ScPbIO6 (11-20) (P312, No. 149), film 10.7 angstroms in thickness by LDA => calculated E_gap 2.03 eV
PtTeICl (P21/m, No. 11) by HSE06 => calculated E_gap 0.62 eV
Y3Pd3Ag2 (10-11) (P63/mcm, No. 193), film 11.0 angstroms in thickness by HSE06 => calculated E_gap 0.00 eV
L12 HfIr3 by HISS => calculated E_gap 0.00 eV
BiN2F5 (Immm, No. 71), [010]–[100] shear strain: +2.4% by HSE06+D3(BJ) => calculated E_gap 4.67 eV
Rb3AcV2O8 (P-3m1, No. 164) by HSE06 => calculated E_gap 5.20 eV
Y3Cu4Zn2 (1 1 0) (C2/m, No. 12), film 15.5 angstroms in thickness by HISS => calculated E_gap 0.00 eV
MnRh2Ga3 (P4/mmm, No. 123) by r2SCAN => calculated E_gap 0.00 eV
Sr3BiBr3 (Pm-3m, No. 221) by DD-r2SCANH => calculated E_gap 2.83 eV
Li2GeSSe2 (Imm2, No. 44) by HSEsol => calculated E_gap 1.16 eV
Ca3MoO6 (R-3, No. 148) by HSE06 => calculated E_gap 4.02 eV
Pd2Sn (Cmc21, No. 36) by r2SCAN => calculated E_gap 0.00 eV [experiment: Pd2Sn (C37, Pnma): band gap = 0 eV (a metal, no gap)]
AgTa2Se4 (P63/mmc, No. 194), spin-unpolarized by r2SCAN+rVV10 => calculated E_gap 0.00 eV
Ba3Sn4P6 (P21/m) by HSE06 => calculated E_gap 1.27 eV
AlB2-type PuB2 by v2-sregTM (remark: not the ground state) => calculated E_gap 0.00 eV
Tl2MnSnTe4 (I-42m, No. 121) by HSE06 => calculated E_gap 0.92 eV
Cs2Zr(BO3)2 (R-3m, No. 166) by HSE06 => calculated E_gap 5.19 eV
MnNi7 (I4/mmm, No. 139) by r2SCAN => calculated E_gap 0.00 eV
ordered Zr0.5Ti0.5I2 (Cm, No. 8), 2D form, 3L by rVV10 (remark: doubtful: the gap is so narrow that the bands may be crossed or inverted) => calculated E_gap 0.11 eV
CrMnGaN (P-3m1) by HSE06 => calculated E_gap 0.00 eV
ZrTi2Ni3Si3 (P3m1, No. 156), under biaxial strain of +3% in the (0001) plane, other dimensions fixed by HSE06 => calculated E_gap 0.79 eV
Al4PAsSb2 (R3m) by r2SCAN+D3(BJ) => calculated E_gap 0.83 eV
La2CdPtO6 (P21/c) by HSE06 => calculated E_gap 3.27 eV
ordered Ba0.5Sr0.25Ca0.25Te (P2/m, No. 10) by TASK => calculated E_gap 2.90 eV